Formula	Space group	System	Theory	Remark	Result
antimonselite (diantimony triselenide)	-	native antimony interstitial	DD-RSH-CAM	-	transition level above valence band (+3/+1) 0.59 eV; transition level below conduction band (+3/+1) 0.79 eV; transition level above valence band (+1/-1) 1.08 eV; transition level below conduction band (+1/-1) 0.30 eV
Rb2K2OI2	I4/mmm	barium substitutional on rubidium	DD-RSH-CAM	further charges may be stable	transition level above valence band (+1/0) 3.95 eV; transition level below conduction band (+1/0) 0.47 eV
Ag2GeTe2S	Cmc21	hydrogen at an interstitial site	r2SCAN+rVV10 with HSE06 band edges	-	transition level above valence band (+1/-1) 0.27 eV; transition level below conduction band (+1/-1) 0.42 eV
MgZnO2	P3m1	zinc vacancy	r2SCAN with HSE06 band edges	further charges may be stable	transition level above valence band (-1/-2) 2.22 eV; transition level below conduction band (-1/-2) 1.31 eV
Cd2ZnSe2S	Cmc21	zinc vacancy	DD-RSH-CAM	further charges may be stable	transition level above valence band (+4/+3) 0.02 eV; transition level below conduction band (+4/+3) 2.56 eV; transition level above valence band (+3/+2) 0.03 eV; transition level below conduction band (+3/+2) 2.55 eV; transition level above valence band (+2/0) 0.85 eV; transition level below conduction band (+2/0) 1.73 eV
CuAlTeS	Cc	fluorine substitutional on sulfur	r2SCAN with HSE06 band edges	-	transition level above valence band (+1/-1) 1.40 eV; transition level below conduction band (+1/-1) 1.08 eV
Zn2Sn2As3N	C2	tin vacancy	r2SCAN with HSE06 band edges	further charges may be stable	transition level above valence band (+2/0) 0.04 eV; transition level below conduction band (+2/0) 0.24 eV
ferroelectric orthorhombic hafnium(IV) oxide	-	aluminum substitutional on hafnium adjacent to an aluminum substitutional on hafnium	r²SCAN	the host may rearrange around Al_Hf–Al_Hf(0)	transition level above valence band (0/-2) 0.79 eV
Ba3TiS5	I4/mcm	barium vacancy, site 8h at 0.16 0.66 0	r2SCAN+rVV10 with HSE06 band edges	further charges may be stable	transition level above valence band (+2/0) 0.67 eV; transition level below conduction band (+2/0) 1.54 eV; transition level above valence band (0/-1) 0.68 eV; transition level below conduction band (0/-1) 1.53 eV; transition level above valence band (-1/-2) 0.76 eV; transition level below conduction band (-1/-2) 1.44 eV
AgAl3As2Te2	P-4m2	arsenic antisite on the tellurium site	r2SCAN+rVV10 with HSE06 band edges	-	transition level above valence band (0/-1) 0.86 eV; transition level below conduction band (0/-1) 0.67 eV
Li4GeO4 (lithium orthogermanate)	Cmcm	oxygen vacancy, site 8f at 0 0.2 0.51	DD-RSH-CAM	further charges may be stable	transition level above valence band (+2/+1) 3.89 eV; transition level below conduction band (+2/+1) 4.76 eV; transition level above valence band (+1/0) 4.38 eV; transition level below conduction band (+1/0) 4.27 eV
HgZnSe2	Pna21	selenium antisite on the zinc site	DD-RSH-CAM	-	transition level above valence band (+2/+1) 0.46 eV; transition level below conduction band (+2/+1) 1.00 eV; transition level above valence band (+1/0) 0.52 eV; transition level below conduction band (+1/0) 0.94 eV